DFT results

PW91 run on Ru3W4Ta [#123] finished: unit cell volume = 124.5 Å³, number of formula units Z = 1
PBE run on TiHfPb2O6 [#99] finished: cell volume V = 138.2 Å³, number of formula units Z = 1
r²SCAN run on NiCoMn3B5 [#63] finished: volume of the conventional unit cell = 329.2 Å³, number of formula units Z = 4
HSE06 run on AuCsTe [#63] finished: volume of the unit cell = 537.9 Å³, number of atoms in the cell = 12, volume per atom = 44.82 Å³
r²SCAN run on PbCaBa [#194] finished: volume of the unit cell (Z = 2) = 229.4 Å³
HSE06 run on ordered CaGa0.5Al0.5 [#63] finished: cell volume = 401.5 Å³, number of atoms in the cell = 16
PBE run on B2AlN3 [I-4m2] finished: unit cell volume = 88.95 Å³, number of atoms in the cell = 12, volume per atom = 7.412 Å³
PBEsol run on In2B2PAs3 [#8] finished: cell volume = 309.6 Å³, number of atoms in the cell = 16
PBE run on ZnBr6 [#88] finished: cell volume V = 2542 Å³, number of formula units Z = 4
PBEsol run on MnIrNiAl [Pmmm] finished: cell volume = 51.05 Å³, number of formula units Z = 1
HSE06 run on BiCuOTe [#129] finished: unit cell volume (Z = 2) = 155.6 Å³
WC run on CoTi [#221] (remark: doubtful: the cell isn't fully relaxed) finished: conventional cell volume (2 atoms) = 25.44 Å³
PBEsol run on IrPtSi [P4/nmm] finished: cell volume = 88.11 Å³, number of atoms in the cell = 6
PET-OMAD-S (machine-learned potential) run on ordered IrAl0.5Ga0.5 [#123] finished: unit cell volume = 54.18 Å³, number of atoms in the cell = 4
PBEsol run on Co4Y3La [#44] finished: conventional cell volume = 321.9 Å³, number of atoms in the cell = 16, volume per atom = 20.12 Å³
r²SCAN run on NiPt2Ir3 [#2] finished: unit cell volume (Z = 1) = 84.14 Å³
EAM (force field) run on Al3AgTi [#156] finished: conventional cell volume (Z = 1) = 99.61 Å³, volume per atom = 19.92 Å³
r2SCAN+U run on KCoO2 [P4/mmm] finished: unit-cell volume = 114.8 Å³, number of formula units Z = 2, volume per atom = 14.35 Å³
PBEsol run on Al2InScN4 [#166] finished: unit cell volume (hexagonal axes) = 241.7 Å³, number of formula units Z = 3
r²SCAN run on Na6Cu9P8O32 [#2] finished: cell volume (Z = 1) = 627.0 Å³, volume per atom = 11.40 Å³
r²SCAN run on Nb3Ta3PtAl [R3] finished: unit cell volume (hexagonal axes) = 415.5 Å³, number of atoms in the cell = 24
PBEsol run on Ru4Rh3 [P63/m] finished: unit-cell volume = 187.6 Å³, number of formula units Z = 2
PBE run on NaMnCrO4 [Imma] finished: unit cell volume = 309.4 Å³, number of atoms in the cell = 28
vdW-DF-cx run on ZrTiS6 [Pm] finished: conventional cell volume = 154.2 Å³, number of atoms in the cell = 8
rev-vdW-DF2 run on Hf2TiSe3Te3 [P3m1] finished: unit cell volume = 236.7 Å³, number of formula units Z = 1
r²SCAN run on reidite (ZrSiO4) finished: unit cell volume (24 atoms) = 236.4 Å³
MS1 run on SnPdZr [#186] finished: unit cell volume (6 atoms) = 119.7 Å³, volume per atom = 19.95 Å³
B3LYP run on Cu3Ba2O4Cl2 [#139] finished: conventional cell volume (Z = 2) = 450.1 Å³, volume per atom = 20.46 Å³
revPBE+D3 run on Th3P4-type La3S4 finished: unit cell volume = 636.4 Å³, number of formula units Z = 4
LDA run on InY6BN8 [#12] finished: unit cell volume (Z = 2) = 456.4 Å³, volume per atom = 14.26 Å³
r²SCAN run on W5V3 [#229] finished: conventional cell volume (16 atoms) = 238.1 Å³, volume per atom = 14.88 Å³
PBE+SOC run on CsCl-type RuSc finished: unit cell volume (Z = 1) = 33.20 Å³